With r²SCAN+SOC, we obtain for Ta2Pd intermetallic [I4/mmm] a density of states N(E) averaged over approximately EF ± 0.2 eV of 0.895 states/eV per atom and an avg. Fermi velocity vF of 3.933 10⁵ m/s.
With BEEF-vdW, we obtain for Sr3InO (strontium indium oxide) [Pm-3m] (biaxial ε∥ = -1%, (001) plane) a density of states N(E) averaged over approximately EF ± 0.2 eV of 0.897 states/eV per atom, an E(ε) − E(0) of 0.702 meV atom⁻¹ and an average in-plane stress (tensile positive) of -0.397 GPa.
With LAK, we obtain for CoAlSi [P21/m] (at 3 GPa) a density of states N(E) averaged over approximately EF ± 0.2 eV of 0.440 states/eV per atom.
With HSE06 hybrid DFT, we obtain for the (010) face of NbRuP (niobium ruthenium phosphide) [Pnma] (7.4 Å slab) a density of states N(E) averaged over approximately EF ± 0.2 eV of 0.439 states/eV per atom.
With r²SCAN+SOC, we obtain for BaYIn2 [P4/mmm] a density of states N(E) averaged over approximately EF ± 0.2 eV of 0.628 states/eV per atom and an avg. Fermi velocity vF of 4.908 10⁵ m/s.
Calculations on LaCu5 intermetallic [F-43m] with HSE06 hybrid DFT yield a density of states N(E) averaged over approximately EF ± 0.2 eV of 0.384 states/eV per atom.
With HSE06 hybrid DFT, we obtain for Nb3Ni2 intermetallic [P63/mmc] ([11-20]–[0001] shear strain: +2.25%) a density of states N(E) averaged over approximately EF ± 0.2 eV of 0.735 states/eV per atom, an E(ε) − E(0) of 1.951 meV atom⁻¹ and a τ of 1.728 GPa.
Calculations on Cu5Al intermetallic [F-43m] (cell parameters taken from Cu5Sn) with r²SCAN+SOC yield a density of states N(E) averaged over approximately EF ± 0.2 eV of 0.430 states/eV per atom.